Simulation summary

DFT (r2SCAN) gives K<sub>4</sub>ReN<sub>3</sub> (No. 15) a calculated band gap of 2.92 eV.
hybrid DFT (HSE06) predicts that pyrite-type SnO2 (Pa-3) has a calculated band gap of 2.68 eV. When SnO2 (phase not stated) is measured, the band gap is 3.5 eV (approximate value, undoped n-type).